With MACE-MPA-0+D3(BJ) (machine-learned potential), we obtain for rhombohedral bismuth triiodide a unit cell volume (hexagonal axes, Z = 6) of 996.7 Å³.
With PET-OMat-S (machine-learned potential), we obtain for ScZrCoZn (P4mm, No. 99) a volume of the conventional unit cell (Z = 1) of 69.10 Å³.
Calculations on BST50 (P4/mmm, No. 123) with PBEsol yield a unit cell volume (10 atoms) of 121.8 Å³ and a volume per atom of 12.18 Å³.
With MACE-MPA-0 (machine-learned potential), we obtain for La2PtCu (Amm2, No. 38) a volume of the unit cell (8 atoms) of 203.7 Å³.
With r2SCAN, we obtain for SrGeP2 (I-42d, No. 122) a unit cell volume of 388.8 Å³, a number of formula units Z of 4 and a volume per atom of 24.30 Å³.
Calculations on CsBe4P2As (P4/mmm, No. 123) with PBEsol+D3(BJ) yield a unit cell volume (8 atoms) of 132.1 Å³.
With r2SCAN, we obtain for Sr2LaNi (Cmcm, No. 63) a cell volume V (16 atoms) of 613.8 Å³ and a volume per atom of 38.36 Å³.
Calculations on Mg2Sn2P3As (C2, No. 5) with HISS yield a unit cell volume of 403.6 Å³ and a number of atoms in the cell of 16.
Calculations on Ca2PBr (R-3m, No. 166) with LDA yield a cell volume V (hexagonal axes) of 298.8 Å³ and a number of atoms in the cell of 12.
With PBE+D3(BJ), we obtain for ScTaCl8 (P2, No. 3) a volume of the conventional unit cell of 262.7 Å³ and a number of atoms in the cell of 10.
With PBEsol, we obtain for SnTa2CGe2 (I-4m2) a cell volume (Z = 2) of 255.5 Å³.
With PBE, we obtain for bcc iron a conventional cell volume (2 atoms) of 22.88 Å³.
With PET-MAD-S 1.6 (machine-learned potential), we obtain for Ca2MgIn3Zn8 (P-4m2, No. 115) a volume of the unit cell of 275.6 Å³ and a number of formula units Z of 1.
With OFR2, we obtain for ZnSnBi2 (R3m, No. 160) a unit cell volume (hexagonal axes, Z = 3) of 402.0 Å³.
With r2SCAN+rVV10, we obtain for iron oxybromide (P2_1/c, No. 14) a cell volume of 248.2 Å³, a number of formula units Z of 4 and a volume per atom of 20.68 Å³.
With HSE06, we obtain for BeSe2 (Pnnm, No. 58) a cell volume V of 104.9 Å³ and a number of atoms in the cell of 6.